First-principles data

| formula | space group | method | result |
|---|---|---|---|
| trigonal PaRbCsBr6 | P-31c, #163 | r2SCAN+rVV10 | me* (DOS) 18 m0; CB effective density of states at 300 K 1.9e+21 per cm³; gap to the next-higher conduction band in the same spin channel 0.00 eV; energy of the opposite-spin conduction band minimum above the CBM 0.42 eV; density of states effective mass of holes 20 m0; effective density of states for holes at T = 300 K 2.2e+21 per cm³ |
| orthorhombic Au3CuBa4 | Pmm2, #25 | DFT (r2SCAN) | shear elastic modulus 12.6 GPa; elastic modulus (E) 33.2 GPa; Poisson's ratio ν 0.31; ρ_calc 7.45 g/cc; bulk modulus 28.6 GPa; elastic anisotropy (universal index) 0.31 |